Simulation summary

1. Mg5Zn2Se3Te4 (space group R3m): r²SCAN unit cell volume (hexagonal axes, 42 atoms) 1217 Å³, volume per atom 28.97 Å³
2. MgSnZnSe3 (space group P3m1): PET-OMat-S (machine-learned potential) unit cell volume (Z = 1) 136.2 Å³
3. CuAlAsCl (space group R3m, rhombohedral): PBE+D3 unit cell volume (hexagonal axes) 211.6 Å³, number of formula units Z 3
4. Rb4Si5O12 (space group P42/n): r²SCAN unit cell volume (Z = 2) 702.2 Å³, volume per atom 16.72 Å³
5. Ba2IrO4 (space group I4/mmm): DFT-LDA unit cell volume 203.4 Å³, number of atoms in the cell 14
6. HfTiNi4Si4 (space group Cmmm, orthorhombic): GGA-PBEsol unit cell volume 259.2 Å³, number of formula units Z 2, volume per atom 12.96 Å³
7. ScNbCo4Be2 (space group P4/mmm, tetragonal): r²SCAN unit cell volume 94.64 Å³, number of atoms in the cell 8, volume per atom 11.83 Å³
8. SrSnO3 (space group Imma): PET-OMat-S (machine-learned potential) unit cell volume 275.8 Å³, number of formula units Z 4